Calculated properties

r²SCAN run on Zn11AlSn (C2/m) finished: 3d orbital population per Zn atom (occupied states) = 10, normalized first moment of the occupied Zn 3d projected density of states about E_F = -7.93 eV, 3p orbital population per Al atom (occupied states) = 3.4, normalized first moment of the occupied Al 3p projected density of states about E_F = -4.44 eV, 5s orbital population per Sn atom (occupied states) = 1.9, normalized first moment of the occupied Sn 5s projected density of states about E_F = -6.78 eV
r²SCAN run on Sc2AlH2 (I4/mmm), (101) surface finished: work function = 3.7 eV
r2SCAN+rVV10 run on Bi2Sn2S5 (P-3m1) finished: bulk elastic modulus = 41 GPa
r²SCAN run on CeAcBeN3 (P2_1/m) finished: nearest-neighbour bond length d(Be–N) = 1.68 angstrom, nearest-neighbour bond length d(Ce–N) = 2.34 angstrom, nearest-neighbour bond length d(Ac–N) = 2.64 angstrom